DFT results

r2SCAN meta-GGA gives Ti2Ta2In (space group I4/mmm) a superconducting pairing gap of 0.22 meV, a superconducting gap spread of 71 %, a London length λL of 55 nm, a coherence length ξ of 240 nm, a phonon-enhanced Sommerfeld coefficient of 16 mJ/(K² mol of formula units) and a spin-summed Fermi-level DOS of 0.90 per eV per atom. r2SCAN meta-GGA predicts that Y₂Au₂In (space group P4/mbm, no. 127) has a superconducting pairing gap of 0.19 meV, a superconducting gap spread of 73 %, a London length λL of 62 nm, a coherence length ξ of 320 nm, a phonon-enhanced Sommerfeld coefficient of 13 mJ/(K² mol of formula units) and a spin-summed Fermi-level DOS of 0.70 per eV per atom. r2SCAN meta-GGA predicts that HfTa₂C₃ (space group Immm, no. 71) has a superconducting pairing gap of 0.80 meV, a superconducting gap spread of 29 %, a London length λL of 37 nm, a coherence length ξ of 140 nm, a phonon-enhanced Sommerfeld coefficient of 6.1 mJ/(K² mol of formula units) and a spin-summed Fermi-level DOS of 0.26 per eV per atom. PBEsol + SOC gives WMo₃ (space group Fm3̄m, no. 225) a superconducting pairing gap of 0.043 meV, a London length λL of 32 nm, a coherence length ξ of 2700 nm, a phonon-enhanced Sommerfeld coefficient of 7.3 mJ/(K² mol of formula units), a spin-summed Fermi-level DOS of 0.56 per eV per atom and an ωp of 7.3 eV. PBEsol + SOC predicts that Ni₂ZrSb (space group P6₃/mmc, no. 194) has a superconducting pairing gap of 0.077 meV, a London length λL of 77 nm, a coherence length ξ of 520 nm, a phonon-enhanced Sommerfeld coefficient of 10 mJ/(K² mol of formula units), a spin-summed Fermi-level DOS of 0.75 per eV per atom and an ωp of 3.1 eV.